Computed values

## Sr2AlRhO6 (Fm-3m, cubic)
DFT-r2SCAN results
average Bader volume of Sr: 14.9 Å³
average Bader volume of Al: 3.1 Å³
average Bader volume of Rh: 9.7 Å³
average Bader volume of O: 11.8 Å³

## Sr2BiV3O11 (P-1)
DFT-r2SCAN results
average Bader volume of Sr: 16.9 Å³
average Bader volume of Bi: 17.0 Å³
average Bader volume of V: 7.5 Å³
average Bader volume of O: 15.7 Å³

## Y3SeS2 (Immm)
DFT-r2SCAN results
average Bader volume of Y: 15.6 Å³
average Bader volume of Se: 30.4 Å³
average Bader volume of S: 27.4 Å³

## Ti3V2O9 (C2/c, monoclinic)
r2SCAN+U results
average Bader volume of Ti: 6.8 Å³
average Bader volume of V: 8.0 Å³
average Bader volume of O: 12.1 Å³

## Mg2PtGe (P21/m, monoclinic)
DFT-r2SCAN results
average Bader volume of Mg: 6.3 Å³
average Bader volume of Pt: 32.9 Å³
average Bader volume of Ge: 26.1 Å³

## Ca4GaN (Cmcm)
r2SCAN+rVV10 results
average Bader volume of Ca: 17.6 Å³
average Bader volume of Ga: 61.9 Å³
average Bader volume of N: 20.6 Å³

## SrAuSn (P-6m2, hexagonal)
DFT-r2SCAN results
average Bader volume of Sr: 19.3 Å³
average Bader volume of Au: 31.7 Å³
average Bader volume of Sn: 30.8 Å³

## Y6C2S (C2/m, monoclinic)
DFT-r2SCAN results
average Bader volume of Y: 23.3 Å³
average Bader volume of C: 21.9 Å³
average Bader volume of S: 27.0 Å³

## CaIrPtGe2 (I-4m2)
DFT-r2SCAN results
average Bader volume of Ca: 13.3 Å³
average Bader volume of Ir: 21.5 Å³
average Bader volume of Pt: 21.4 Å³
average Bader volume of Ge: 17.1 Å³

## VZnSn4 (P4/mcc, tetragonal)
DFT-r2SCAN results
average Bader volume of V: 12.8 Å³
average Bader volume of Zn: 17.2 Å³
average Bader volume of Sn: 25.2 Å³

## Ti2Nb2Mo3 (C2/m, monoclinic)
DFT-r2SCAN results
average Bader volume of Ti: 10.9 Å³
average Bader volume of Nb: 17.0 Å³
average Bader volume of Mo: 19.8 Å³

## C3H6N4O (P21/c, monoclinic)
r2SCAN+rVV10 results
average Bader volume of C: 7.8 Å³
average Bader volume of H: 5.3 Å³
average Bader volume of O: 16.8 Å³
average Bader volume of N: 12.6 Å³

## K2ZnGeTe4 (I-42m, tetragonal)
r2SCAN+rVV10 results
average Bader volume of K: 21.0 Å³
average Bader volume of Zn: 16.6 Å³
average Bader volume of Ge: 19.5 Å³
average Bader volume of Te: 43.2 Å³

## Li2SrSiS4 (I-42m, tetragonal)
DFT-r2SCAN results
average Bader volume of Li: 3.8 Å³
average Bader volume of Sr: 19.1 Å³
average Bader volume of Si: 5.5 Å³
average Bader volume of S: 32.9 Å³

## K2PaUTe4 (P2/m)
r2SCAN+rVV10 results
average Bader volume of K: 22.0 Å³
average Bader volume of Pa: 24.7 Å³
average Bader volume of U: 24.6 Å³
average Bader volume of Te: 48.1 Å³

## AuScS2 (R-3m, rhombohedral)
DFT-r2SCAN results
average Bader volume of Au: 29.0 Å³
average Bader volume of Sc: 10.1 Å³
average Bader volume of S: 25.9 Å³

## Sc2TiIr3 (P4/mmm)
DFT-r2SCAN results
average Bader volume of Sc: 9.6 Å³
average Bader volume of Ti: 8.6 Å³
average Bader volume of Ir: 22.9 Å³

## Sc6AuBi2 (P-62m, hexagonal)
DFT-r2SCAN results
average Bader volume of Sc: 14.6 Å³
average Bader volume of Au: 41.3 Å³
average Bader volume of Bi: 43.1 Å³

## CaYInCl6 (P-31c, trigonal)
r2SCAN+rVV10 results
average Bader volume of Ca: 13.1 Å³
average Bader volume of Y: 14.0 Å³
average Bader volume of In: 31.5 Å³
average Bader volume of Cl: 35.4 Å³

## C14H6K2O18Tb2 (P-1, triclinic)
r2SCAN+rVV10 results
average Bader volume of K: 20.7 Å³
average Bader volume of Tb: 13.2 Å³
average Bader volume of H: 3.3 Å³
average Bader volume of C: 6.6 Å³
average Bader volume of O: 16.1 Å³

## Sr3Co2TaO9 (C2, monoclinic)
r2SCAN+U results
average Bader volume of Sr: 15.7 Å³
average Bader volume of Co: 7.2 Å³
average Bader volume of Ta: 8.7 Å³
average Bader volume of O: 12.4 Å³

## MgAu8Ge2 (C2/m, monoclinic)
DFT-r2SCAN results
average Bader volume of Mg: 5.5 Å³
average Bader volume of Au: 20.8 Å³
average Bader volume of Ge: 15.1 Å³

## LaAuAs (P63/mmc)
DFT-r2SCAN results
average Bader volume of La: 21.9 Å³
average Bader volume of Au: 24.8 Å³
average Bader volume of As: 25.7 Å³

## Y2Sc4C3Bi3 (C2/c, monoclinic)
DFT-r2SCAN results
average Bader volume of Y: 15.5 Å³
average Bader volume of Sc: 11.2 Å³
average Bader volume of C: 19.9 Å³
average Bader volume of Bi: 35.3 Å³